Simulation summary

When CsCl-type HfRu is calculated with r2SCAN meta-GGA, the calculated band gap with spin-orbit coupling is 0.00 eV.
When MnFe (Pmmn) is calculated with r2SCAN meta-GGA, the unscreened plasma energy of free electrons is 3.70 eV, the least unscreened plasma energy over polarisations is 1.74 eV, the lowest plasmon is 15.17 eV, the plasmonic quality −ε1/ε2 at 633 nm is 0.03, the sunlight absorbed by an opaque piece is 42 % and the daylight through a 10 nm film is 18 %.
We ran HSE06 hybrid DFT on OsClF3 (P-1) and found that its sizes of the largest moments within atomic spheres (Os) is 0.80 μB, its sizes of the largest moments within atomic spheres (Cl) is 0.13 μB and its sizes of the largest moments within atomic spheres (F) is 0.12 μB.
When La2Pt4InGa3 (P-4m2) is calculated with r2SCAN meta-GGA, the unscreened plasma energy of free electrons is 4.46 eV, the least unscreened plasma energy over polarisations is 2.85 eV, the lowest plasmon is 12.90 eV, the plasmonic quality −ε1/ε2 at 633 nm is 0.28, the sunlight absorbed by an opaque piece is 38 % and the daylight through a 10 nm film is 36 %.
We ran HSE06 hybrid DFT on B2 iron rhodium (remark: doubtful: it includes the strain energy of another functional's geometry) and found that its formation energy is -0.53 eV/atom.
When Ca2MgAl2 (Immm) is calculated with r2SCAN meta-GGA, the width of hyperbolic range is 0.00 eV and the mean interband ε2 from 800 to 2500 nm is 31.
We ran MACE-MPA-0 (machine-learned potential) on Mg2CdZnSe4 (Cm) ((001) plane strained biaxially by -1.6%) and found that its energy relative to the unstrained cell is 2.945 meV/atom and its mean in-plane stress, positive in tension is -1.101 GPa.
We ran r²SCAN+D3(BJ)-ATM+SOC on a two-dimensional crystal of In2SeS (P63mc) (1-layer slab) (remark: doubtful) and found that its surface ionization energy is 6.49 eV.
We ran HSE06 with spin–orbit coupling on electrons in TaPtS5 (Cmcm) and found that its Seebeck coefficient at 600 K (doping 1e+18 per cm³) is 3 μV/K, its Seebeck coefficient at 600 K (doping 1e+19 per cm³) is 3 μV/K, its Seebeck coefficient at 600 K (doping 1e+20 per cm³) is 2 μV/K and its Seebeck coefficient at 600 K (doping 1e+21 per cm³) is -5 μV/K.
When NiSiAsP2 (Cm) is calculated with r2SCAN meta-GGA, the mean Bader basin volume (Ni) is 11.6 Å³, the mean Bader basin volume (Si) is 12.6 Å³, the mean Bader basin volume (As) is 21.2 Å³ and the mean Bader basin volume (P) is 18.2 Å³.
When K2Sc12Ge3PS11 (Ama2) is calculated with r2SCAN meta-GGA, the calculated band gap is 0.00 eV.
We ran r2SCAN meta-GGA on Ba4Nb2O9 (P-3m1) and found that its calculated least direct gap is 3.53 eV.
We ran r2SCAN meta-GGA on TiNb2C3 (C2/m) and found that its formation energy is -0.78 eV/atom.
When a film of Fm-3m Ag(111) on P-6m2 GaSe(0001) is calculated with r²SCAN+rVV10 with HSE06 band edges (remark: this method failed a lab check: a barrier's change between two metals on one substrate), the electron barrier is 0.368 eV and the hole barrier is 1.41 eV.
We ran MACE-MPA-0+D3(BJ) (machine-learned potential) on Cd4AsSe2I (Aem2) and found that its volume is 31.1 Å³/atom.
When FeSbO2F2 (C2/c) is calculated with r²SCAN+U, the net magnetic moment is 0.00 μB/atom.
When Rb4CaPu3O12 (Im-3m) is calculated with r²SCAN+U, the field gradient Vzz (Rb) is 2.98 ×10²¹ V/m², the field gradient's asymmetry (Rb) is 0.03, the quadrupole coupling size (Rb) is 9.62 MHz, the highest NQR line (Rb) is 4.81 MHz, the field gradient Vzz (Ca) is -0.091 ×10²¹ V/m² and the field gradient's asymmetry (Ca) is 0.00.
When Y2Ir2Zn3 (C2/m) is calculated with r2SCAN meta-GGA, the reflectance (450 nm) is 47 %, the reflectance (550 nm) is 52 %, the reflectance (633 nm) is 58 % and the reflectance (650 nm) is 59 %.
When RuRh4Pt5 (P4/mmm) is calculated with r2SCAN meta-GGA, the plasma frequency is 7.01 eV, the rms Fermi velocity is 4.27 ×10⁵ m/s, the resistivity times mean free path is 4.76 ×10⁻¹⁶ Ω m², the lowest plasma frequency is 6.39 eV, the highest plasma frequency is 7.30 eV and the resistivity times mean free path along best axis is 4.26 ×10⁻¹⁶ Ω m².
We ran r2SCAN meta-GGA on ScMn2Al (P4mm) and found that its field gradient Vzz (Sc) is -0.04 ×10²¹ V/m², its field gradient Vzz (Al) is -1.79 ×10²¹ V/m², its field gradient's asymmetry (Al) is 0.00, its quadrupole coupling size (Al) is 6.33 MHz and its highest NQR line (Al) is 1.90 MHz.
When Ba2AgSb (R3m) is calculated with DFT (PBEsol), the bulk modulus is 20 GPa.
When Mn2GaGe (I4mm) is calculated with r2SCAN meta-GGA, the log moment slope with log volume is 1.02 and the hydrostatic bulk modulus is 70.7 GPa.
We ran r2SCAN meta-GGA on Y3Zn2Ga4 (C2/m) and found that its volume is 20.2 Å³/atom.
We ran r2SCAN meta-GGA on HfRhPtZn (F-43m) and found that its colour CIELAB (L*) is 66, its colour CIELAB (a*) is 11, its colour CIELAB (b*) is -6 and its colour CIELAB (C*) is 12.